Computed values

formula  symmetry  functional  result
Rh2Pt8Sb  C2/m, #12  r²SCAN  4d-projected electron count per Rh site in the occupied bands 8.2; Rh 4d-band center vs. EF (occupied states) -2.66 eV; 5d-projected electron count per Pt site in the occupied bands 9.0; Pt 5d-band center vs. EF (occupied states) -3.47 eV; 5s-projected electron count per Sb site in the occupied bands 1.6; Sb 5s-band center vs. EF (occupied states) -10.80 eV
Ti2AsN  R3m, #160  r²SCAN  3d-projected electron count per Ti site in the occupied bands 2.8; Ti 3d-band center vs. EF (occupied states) -2.82 eV; 4s-projected electron count per As site in the occupied bands 1.6; As 4s-band center vs. EF (occupied states) -11.61 eV; 4p-projected electron count per As site in the occupied bands 3.7; As 4p-band center vs. EF (occupied states) -3.60 eV
Rb2NiPd2O6  C2/m, #12  r2SCAN+U  4p-projected electron count per Rb site in the occupied bands 5.9; occupied Rb 4p band center relative to the valence band maximum -10.37 eV; 3d-projected electron count per Ni site in the occupied bands 8.2; occupied Ni 3d band center relative to the valence band maximum -2.38 eV; 4d-projected electron count per Pd site in the occupied bands 7.9; occupied Pd 4d band center relative to the valence band maximum -3.61 eV
Cd2NiTeO6  P21/c  r2SCAN+U  5p-projected electron count per Te site in the occupied bands 1.2; occupied Te 5p band center relative to the valence band maximum -5.51 eV; 2p-projected electron count per O site in the occupied bands 5.2; occupied O 2p band center relative to the valence band maximum -2.56 eV
Fe2AsSe3  Pm, #6  r²SCAN  4p-projected electron count per Se site in the occupied bands 4.3; Se 4p-band center vs. EF (occupied states) -4.29 eV
Fe2Ta2O7  C2/m, #12  r2SCAN+U  3d-projected electron count per Fe site in the occupied bands 6.2; occupied Fe 3d band center relative to the valence band maximum -3.46 eV; 5d-projected electron count per Ta site in the occupied bands 2.4; occupied Ta 5d band center relative to the valence band maximum -5.43 eV; 2p-projected electron count per O site in the occupied bands 5.0; occupied O 2p band center relative to the valence band maximum -4.28 eV
Bi3AlMo2O12  C2/c, #15  r²SCAN  6s-projected electron count per Bi site in the occupied bands 1.8; occupied Bi 6s band center relative to the valence band maximum -7.85 eV; 6p-projected electron count per Bi site in the occupied bands 1.2; occupied Bi 6p band center relative to the valence band maximum -3.83 eV; 3p-projected electron count per Al site in the occupied bands 0.7; occupied Al 3p band center relative to the valence band maximum -3.42 eV
rhombohedral KIO3  -  r²SCAN  3p-projected electron count per K site in the occupied bands 6.0; occupied K 3p band center relative to the valence band maximum -12.16 eV; 5p-projected electron count per I site in the occupied bands 2.2; occupied I 5p band center relative to the valence band maximum -5.27 eV; 2p-projected electron count per O site in the occupied bands 5.0; occupied O 2p band center relative to the valence band maximum -2.50 eV
CaLaNiPd  Amm2, #38  r²SCAN  4d-projected electron count per Pd site in the occupied bands 9.5; Pd 4d-band center vs. EF (occupied states) -3.30 eV
Hf2NiRhCu2Al2  P-4m2  r²SCAN  5d-projected electron count per Hf site in the occupied bands 3.2; Hf 5d-band center vs. EF (occupied states) -2.86 eV; 3d-projected electron count per Ni site in the occupied bands 8.8; Ni 3d-band center vs. EF (occupied states) -2.10 eV; 4d-projected electron count per Rh site in the occupied bands 8.4; Rh 4d-band center vs. EF (occupied states) -3.04 eV
Nb2Fe3Ir  R-3m, #166  r²SCAN  4d-projected electron count per Nb site in the occupied bands 4.3; Nb 4d-band center vs. EF (occupied states) -2.50 eV; 3d-projected electron count per Fe site in the occupied bands 6.7; Fe 3d-band center vs. EF (occupied states) -3.05 eV; 5d-projected electron count per Ir site in the occupied bands 7.9; Ir 5d-band center vs. EF (occupied states) -4.06 eV
V2SnC  R-3m, #166  r²SCAN  2p-projected electron count per C site in the occupied bands 3.4; C 2p-band center vs. EF (occupied states) -4.41 eV
K6O(PO4)Cl  F-43m  r²SCAN  3p-projected electron count per Cl site in the occupied bands 5.8; occupied Cl 3p band center relative to the valence band maximum -3.18 eV
CaBiInCl6  P-31c, #163  r2SCAN+rVV10  6s-projected electron count per Bi site in the occupied bands 2.0; occupied Bi 6s band center relative to the valence band maximum -9.81 eV; 6p-projected electron count per Bi site in the occupied bands 1.8; 5s-projected electron count per In site in the occupied bands 2.0; occupied In 5s band center relative to the valence band maximum -1.76 eV; 5p-projected electron count per In site in the occupied bands 0.7
Er2S3  Pnma, #62  r²SCAN  5d-projected electron count per Er site in the occupied bands 1.8; 3p-projected electron count per S site in the occupied bands 4.7; occupied S 3p band center relative to the valence band maximum -2.43 eV
LaAg2InF8  P2/m  r²SCAN  5s-projected electron count per In site in the occupied bands 0.5; occupied In 5s band center relative to the valence band maximum -6.44 eV; 5p-projected electron count per In site in the occupied bands 0.5; occupied In 5p band center relative to the valence band maximum -4.94 eV; 2p-projected electron count per F site in the occupied bands 5.6; occupied F 2p band center relative to the valence band maximum -3.92 eV
Ba2PH  P21/c, #14  r2SCAN+rVV10  5p-projected electron count per Ba site in the occupied bands 6.0; occupied Ba 5p band center relative to the valence band maximum -13.03 eV; 3p-projected electron count per P site in the occupied bands 5.0; occupied P 3p band center relative to the valence band maximum -0.75 eV; 1s-projected electron count per H site in the occupied bands 1.6; occupied H 1s band center relative to the valence band maximum -2.72 eV
Sc2TaFe  P4mm, #99  r²SCAN  3d-projected electron count per Sc site in the occupied bands 1.9; Sc 3d-band center vs. EF (occupied states) -1.18 eV; 5d-projected electron count per Ta site in the occupied bands 4.2; Ta 5d-band center vs. EF (occupied states) -1.99 eV; 3d-projected electron count per Fe site in the occupied bands 6.9; Fe 3d-band center vs. EF (occupied states) -1.94 eV
HgMnTeO6  P312  r2SCAN+U  5p-projected electron count per Te site in the occupied bands 1.2; occupied Te 5p band center relative to the valence band maximum -5.53 eV; 2p-projected electron count per O site in the occupied bands 5.0; occupied O 2p band center relative to the valence band maximum -2.86 eV
Ba3Ti2MoO9  C2/m  r2SCAN+U  2p-projected electron count per O site in the occupied bands 5.1; occupied O 2p band center relative to the valence band maximum -3.30 eV
AlOF  P41212  r²SCAN  3p-projected electron count per Al site in the occupied bands 0.6; occupied Al 3p band center relative to the valence band maximum -4.20 eV; 2p-projected electron count per O site in the occupied bands 5.2; occupied O 2p band center relative to the valence band maximum -2.36 eV; 2p-projected electron count per F site in the occupied bands 5.6; occupied F 2p band center relative to the valence band maximum -4.67 eV
YRhPdSi2  I-4m2, #119  r²SCAN  4d-projected electron count per Y site in the occupied bands 2.1; Y 4d-band center vs. EF (occupied states) -2.88 eV; 4d-projected electron count per Rh site in the occupied bands 8.4; Rh 4d-band center vs. EF (occupied states) -3.22 eV; 4d-projected electron count per Pd site in the occupied bands 9.2; Pd 4d-band center vs. EF (occupied states) -4.42 eV
ordered W0.1875Mo0.8125  Amm2, #38  r²SCAN  5d-projected electron count per W site in the occupied bands 4.8; W 5d-band center vs. EF (occupied states) -3.10 eV; 4d-projected electron count per Mo site in the occupied bands 5.2; Mo 4d-band center vs. EF (occupied states) -3.00 eV
LiMg3Zn  Cmcm  r²SCAN  3d-projected electron count per Zn site in the occupied bands 10; Zn 3d-band center vs. EF (occupied states) -7.55 eV
MgRuCuGa  Pmmm, #47  r²SCAN  4p-projected electron count per Ga site in the occupied bands 2.6; Ga 4p-band center vs. EF (occupied states) -3.90 eV
Co7Pt3  C2/m, #12  r²SCAN  3d-projected electron count per Co site in the occupied bands 7.7; Co 3d-band center vs. EF (occupied states) -2.91 eV; 5d-projected electron count per Pt site in the occupied bands 9.1; Pt 5d-band center vs. EF (occupied states) -4.06 eV
LaPu2F11  Ibam, #72  r2SCAN+U  5d-projected electron count per La site in the occupied bands 0.8; occupied La 5d band center relative to the valence band maximum -3.31 eV; 4f-projected electron count per La site in the occupied bands 0.2; occupied La 4f band center relative to the valence band maximum -2.59 eV; 6d-projected electron count per Pu site in the occupied bands 1.1; occupied Pu 6d band center relative to the valence band maximum -3.46 eV
CaY2Ni4In2  C2/m, #12  r²SCAN  5p-projected electron count per In site in the occupied bands 2.7; In 5p-band center vs. EF (occupied states) -2.59 eV
ZnIn2Sn  P4/mmm  r²SCAN  3d-projected electron count per Zn site in the occupied bands 10; Zn 3d-band center vs. EF (occupied states) -7.64 eV; 5s-projected electron count per In site in the occupied bands 1.4; In 5s-band center vs. EF (occupied states) -4.78 eV; 5p-projected electron count per In site in the occupied bands 2.1; In 5p-band center vs. EF (occupied states) -3.89 eV
LiScPdAl  F-43m  r²SCAN  3d-projected electron count per Sc site in the occupied bands 1.8; Sc 3d-band center vs. EF (occupied states) -1.76 eV; 4d-projected electron count per Pd site in the occupied bands 9.3; Pd 4d-band center vs. EF (occupied states) -3.55 eV; 3p-projected electron count per Al site in the occupied bands 2.8; Al 3p-band center vs. EF (occupied states) -1.96 eV
TaIrAl2  P4/mmm, #123  r²SCAN  5d-projected electron count per Ta site in the occupied bands 4.2; Ta 5d-band center vs. EF (occupied states) -2.46 eV; 5d-projected electron count per Ir site in the occupied bands 8.2; Ir 5d-band center vs. EF (occupied states) -3.82 eV; 3p-projected electron count per Al site in the occupied bands 2.2; Al 3p-band center vs. EF (occupied states) -4.55 eV
CdBiSb  P1, #1  r2SCAN+rVV10  5s-projected electron count per Sb site in the occupied bands 1.8; Sb 5s-band center vs. EF (occupied states) -9.23 eV; 5p-projected electron count per Sb site in the occupied bands 3.5; Sb 5p-band center vs. EF (occupied states) -2.89 eV